First-principles data

Crystal, Space group, Method, Result
LuVF6 (lutetium vanadium fluoride), Imma, r2SCAN+U, unit cell volume (Z = 4) 658.2 Å³
HfV6P4, P-6m2, vdW-DF3-opt1, unit cell volume (Z = 1) 146.3 Å³
LaBr3(ClO2)2, C2/m, r²SCAN, unit cell volume (Z = 2) 420.4 Å³
CdZn3SeTe3, Amm2, PET-MAD-S 1.6 (machine-learned potential), volume of the unit cell 458.2 Å³; number of formula units Z 2
intermetallic MgNi2Al, P4/mmm, GGA-PBEsol, unit-cell volume 50.81 Å³; number of atoms in the cell 4
Zn2SnSiO6, R3, PET-MAD-S 1.6 (machine-learned potential), "unit cell volume (hexagonal axes, 30 atoms) 304.0 Å³"
B5AlP5As, P3m1, GFN1-xTB (tight binding), cell volume 163.2 Å³; number of atoms in the cell 12
scheelite HoVO4, -, r²SCAN, unit cell volume (Z = 4) 281.2 Å³; volume per atom 11.72 Å³
Ag2HPS4, P1, OFR2, volume of the unit cell 153.0 Å³; number of formula units Z 1; volume per atom 19.13 Å³
ScHg2Se3F, P-6m2, PET-OMat-S (machine-learned potential), volume of the conventional unit cell (7 atoms) 146.4 Å³
intermetallic TiTaAl4, Amm2, DFT-LDA, unit cell volume 183.3 Å³; number of atoms in the cell 12
Li2MgSnS4, P2/m, vdW-DF2, volume of the unit cell (Z = 1) 159.5 Å³